Computed values

Valence-band holes in parakeldyshite (Na2ZrSi2O7) was studied in r2SCAN with spin–orbit coupling, where its (S²σ/τ)_max at T = 300 K equals 8.8 ×10¹⁰ W/(m K² s) and its (S²σ/τ)_max at T = 600 K equals 14 ×10¹⁰ W/(m K² s).
Holes in NaP15 (space group P-1) was studied in r2SCAN with spin–orbit coupling, where its (S²σ/τ)_max at T = 300 K equals 11 ×10¹⁰ W/(m K² s), its (S²σ/τ)_max at T = 600 K equals 14 ×10¹⁰ W/(m K² s) and its (S²σ/τ)_max at T = 900 K equals 17 ×10¹⁰ W/(m K² s).
Within HSE06 with spin–orbit coupling, mobile electrons in MgAgAs-type LuNiSb is found to have a (S²σ/τ)_max at T = 300 K of 21 ×10¹⁰ W/(m K² s), a (S²σ/τ)_max at T = 600 K of 52 ×10¹⁰ W/(m K² s) and a (S²σ/τ)_max at T = 900 K of 87 ×10¹⁰ W/(m K² s).
Mobile electrons in Cu2GaAlTe4 (space group I-4, no. 82) was studied in r2SCAN with spin–orbit coupling (remark: The undoped crystal's own electrons and holes change the coefficient by 10 μV/K or more up to 10¹⁸ per cm³ at 900 K, and the second set's often at heavier doping and lower temperature too. Those values hang on the gap, and on giving electrons and holes the same relaxation time. r2SCAN usually makes a gap too narrow. HSE06 gives these bands a gap of 1.39 eV), where its maximum S²σ/τ at 300 K for abs(S) ≥ 100 μV/K equals 5.3 ×10¹⁰ W/(m K² s).
Valence-band holes in NaPTeO5 (space group P-1, no. 2) was studied in HSE06 with spin–orbit coupling, where its (S²σ/τ)_max at T = 300 K equals 11 ×10¹⁰ W/(m K² s), its (S²σ/τ)_max at T = 600 K equals 20 ×10¹⁰ W/(m K² s) and its (S²σ/τ)_max at T = 900 K equals 26 ×10¹⁰ W/(m K² s).
Within r2SCAN with spin–orbit coupling, valence-band holes in CuInTeS (space group I212121, no. 24) (remark: The undoped crystal's own electrons and holes change the coefficient by 10 μV/K or more up to 10¹⁸ per cm³ at 300 K, up to 10¹⁹ at 600 K and up to 10²⁰ at 900 K, and the second set's often at heavier doping and lower temperature too. Those values, of which some even have their sign reversed, hang on the gap, and on giving electrons and holes the same relaxation time. r2SCAN usually makes a gap too narrow. HSE06 gives these bands a gap of 0.71 eV) is found to have a (S²σ/τ)_max at T = 300 K of 11 ×10¹⁰ W/(m K² s), a (S²σ/τ)_max at T = 600 K of 34 ×10¹⁰ W/(m K² s) and a (S²σ/τ)_max at T = 900 K of 53 ×10¹⁰ W/(m K² s).
Within HSE06 with spin–orbit coupling, mobile electrons in Cs2Ni3Se4 (space group Fmmm, no. 69) is found to have a (S²σ/τ)_max at T = 300 K of 23 ×10¹⁰ W/(m K² s), a (S²σ/τ)_max at T = 600 K of 42 ×10¹⁰ W/(m K² s) and a (S²σ/τ)_max at T = 900 K of 49 ×10¹⁰ W/(m K² s).
Within HSE06 with spin–orbit coupling, mobile electrons in rhombohedral bismuth triselenide (space group R-3m, no. 166) is found to have a maximum S²σ/τ at 300 K for abs(S) ≥ 100 μV/K of 1.3 ×10¹⁰ W/(m K² s) and a maximum S²σ/τ at 600 K for abs(S) ≥ 100 μV/K of 5.5 ×10¹⁰ W/(m K² s).